Compound & Space group & Method & Remark & Result \\
\hline
LiGeBiSe$_{3}$ & P3m1 & GAM & - & volume of the unit cell 164.2 Å³; number of atoms in the cell 6 \\
InLa$_{2}$Zn$_{3}$Al$_{4}$ & P-4m2 & MS-B86bl & - & volume of the unit cell 208.4 Å³; number of formula units Z 1; volume per atom 20.84 Å³ \\
chalcopyrite CdGeP$_{2}$ & I-42d & PBEsol+D3 & - & volume of the unit cell 351.7 Å³; number of atoms in the cell 16 \\
Pb$_{2}$TcO$_{4}$ & P4$_{2}$/mbc & DFT-r2SCAN & - & volume of the unit cell 469.3 Å³; number of formula units Z 4; volume per atom 16.76 Å³ \\
Pt$_{4}$Ge & P4/mmm & DFT-r2SCAN & - & volume of the unit cell 395.2 Å³; number of formula units Z 5; volume per atom 15.81 Å³ \\
Ga$_{8}$PAs$_{6}$Sb & Pmm2 & PET-OMAD-S (machine-learned potential) & - & volume of the unit cell 368.4 Å³; number of formula units Z 1; volume per atom 23.02 Å³ \\
TaNbW$_{2}$Se$_{8}$ & P-6m2 & DFT (LDA) & - & volume of the unit cell (12 atoms) 242.6 Å³; volume per atom 20.22 Å³ \\
Au7In6Sb2 & P-3m1 & DFT-r2SCAN & - & volume of the unit cell 348.7 Å³; number of formula units Z 1 \\
Rb$_{2}$MnCl$_{4}$Br$_{2}$ & I4/mmm & BLYP & - & volume of the unit cell 551.5 Å³; number of formula units Z 2 \\
KNa$_{5}$Bi$_{2}$ & R-3m & r2SCAN+rVV10 & - & volume of the unit cell (hexagonal axes, 24 atoms) 682.8 Å³ \\
Sn & Ia-3 & DFT-PBEsol & - & volume of the unit cell 502.3 Å³; number of atoms in the cell 16; volume per atom 31.40 Å³ \\
ZnGa$_{2}$O$_{4}$ spinel & - & DFT-PBEsol & - & volume of the unit cell 582.7 Å³; number of atoms in the cell 56; volume per atom 10.40 Å³ \\
HgZnSSe & P3m1 & DFT-PBEsol & - & volume of the unit cell 95.60 Å³; number of atoms in the cell 4; volume per atom 23.90 Å³ \\
LuPdIn & P-62m & PET-MAD-S 1.6 (machine-learned potential) & - & volume of the unit cell 185.6 Å³; number of atoms in the cell 9; volume per atom 20.63 Å³ \\
AuZn$_{2}$Ga & P4/mmm & DFT-r2SCAN & - & volume of the unit cell (Z = 1) 63.94 Å³ \\
MgZnSbN$_{3}$ & Cmc2$_{1}$ & r2SCAN+rVV10 & - & volume of the unit cell 314.2 Å³; number of atoms in the cell 24 \\
PdPtNi$_{4}$B$_{2}$ & Amm2 & DFT-HSE06 & doubtful: it relaxed to a cell whose proportions differ from the given one's by over 8% & volume of the unit cell 165.6 Å³; number of atoms in the cell 16 \\
ZrHfGa$_{4}$ & P6/mmm & DFT-r2SCAN & - & volume of the unit cell 104.7 Å³; number of formula units Z 1 \\
Rb3K3CrBr8 & C2/m & r2SCAN+U+rVV10 & - & volume of the unit cell 1143 Å³; number of formula units Z 2 \\
Sc$_{2}$SnSb & R-3m & SevenNet-0 (machine-learned potential) & doubtful: it relaxed to a cell whose proportions differ from the given one's by over 8% & volume of the unit cell (hexagonal axes) 302.7 Å³; number of formula units Z 3 \\
Ca$_{7}$Mn$_{16}$BeAs$_{16}$ & Pm & DFT-r2SCAN & - & volume of the unit cell 838.4 Å³; number of formula units Z 1 \\
Rh$_{4}$Zn$_{3}$As & I4/mmm & PET-MAD-S 1.6 (machine-learned potential) & - & volume of the unit cell 215.6 Å³; number of formula units Z 2 \\
InGa$_{6}$AlN$_{8}$ & Pm & PET-OMat-S (machine-learned potential) & - & volume of the unit cell (16 atoms) 193.6 Å³; volume per atom 12.10 Å³ \\
Co$_{2}$Cu$_{3}$Pt$_{3}$ & Pm & DFT-PBEsol & - & volume of the unit cell 101.5 Å³; number of formula units Z 1; volume per atom 12.69 Å³ \\
Zr2PtS6 & P-31m & HSE06+D3 & - & volume of the unit cell 199.9 Å³; number of atoms in the cell 9 \\
SrAl$_{3}$Si & I4mm & LAK & - & volume of the unit cell (Z = 2) 211.1 Å³; volume per atom 21.11 Å³ \\
CsRbPb$_{2}$F$_{6}$ & Pm & DFT-PBEsol & doubtful & volume of the unit cell (10 atoms) 239.4 Å³ \\
Mg$_{3}$Hg$_{2}$Se$_{5}$ & I-4m2 & DFT-HSE06 & - & volume of the unit cell (20 atoms) 551.7 Å³ \\
ScRh3Ge & Pnma & DFT-r2SCAN & - & volume of the unit cell (Z = 4) 305.0 Å³; volume per atom 15.25 Å³ \\
monoclinic UGa$_2$InBr$_8$ & P2/m & r2SCAN+rVV10 & - & volume of the unit cell 398.8 Å³; number of formula units Z 1 \\
Co$_{2}$NiSi$_{6}$ & I4/mmm & GFN1-xTB (tight binding) & - & volume of the unit cell 251.8 Å³; number of atoms in the cell 18 \\
Cs$_{2}$OsO$_{2}$Cl$_{4}$ & I4/mmm & DFT-PBEsol & - & volume of the unit cell 507.9 Å³; number of atoms in the cell 18; volume per atom 28.22 Å³ \\